DFT results

YMnB in No. 129
functional: r2SCAN + spin-orbit coupling
MAE per unit volume: 0.68 MJ/m³
magnetocrystalline energy: 0.21 meV per magnetic atom
μ₀H_K: 3.6 T
hardness parameter κ: 1.94
upper bound on (BH)_max: 45 kJ/m³
net spin magnetization: 0.48 T

C8H4MnO4 in No. 13
functional: r2SCAN+rVV10
Mn phonon band center: 193 cm^-1
H phonon band center: 1660 cm^-1
C phonon band center: 886 cm^-1
O phonon band center: 507 cm^-1